Calculated properties

r2SCAN meta-GGA gives AlInO3 in No. 161 a hole mass (harmonic mean over directions) of 2.735 m_e, a shear modulus (Hill average) of 109.4 GPa, a Young's modulus (Hill average) of 275.5 GPa, an elastic constant C11 of 402.0 GPa and an elastic constant C12 of 163.7 GPa.